First-principles data

r2SCAN predicts that CrNi12Ge3 (P4/mmm, no. 123) has an elastic shear modulus of 93.4 GPa, a Young's modulus (Y) of 244 GPa, a Poisson's ratio of 0.31, a volumetric mass density of 9.20 g/cm³, a B of 211 GPa and an elastic anisotropy index Aᵁ of 0.59.

HSE06 predicts that B2CS (I-42d) has a calculated energy gap of 2.22 eV.

r2SCAN predicts that Zr4C2BiS (P-6m2, no. 187) has an interband part of Im ε(ω) at a photon energy of 3 eV of 9.6 and an interband part of Im ε(ω) at a photon energy of 5 eV of 11.

r2SCAN predicts that calcium diazide (Fddd, no. 70) has an αe of 3.42, a conduction-band polaron binding energy of 160 meV, a polaronic electron mass of 1.9 m₀ and an average LO phonon energy of 45 meV.

HSE06 predicts that the Cl_i (q = 0) defect in Na3LuCl6 (R-3, no. 148) (30-atom simulation cell) has a total spin magnetic moment of the cell of 1 μ_B and a maximum local spin moment of 0.387 μ_B.

r²SCAN+rVV10 gives C20H24As2Cl2O4S4 (P-1) a calculated energy gap of 2.48 eV.

HSE06 gives the Nb_W defect in barium tungsten oxide-II (Wyckoff 4e, x = 0.01, y = 0.16, z = 0.42) a charge-state transition level (2+/+) referenced to the VBM of 1.01 eV, a charge-state transition level (2+/+) under the CBM of 4.13 eV, a charge-state transition level (+/-) referenced to the VBM of 1.38 eV and a charge-state transition level (+/-) under the CBM of 3.75 eV.

HSE06 gives the La_C defect in 3C-carborundum (F-43m, no. 216) (remark: further charges may be stable) a charge-state transition level (3+/2+) referenced to the VBM of 1.04 eV, a charge-state transition level (3+/2+) under the CBM of 1.19 eV, a charge-state transition level (2+/+) referenced to the VBM of 1.73 eV and a charge-state transition level (2+/+) under the CBM of 0.50 eV.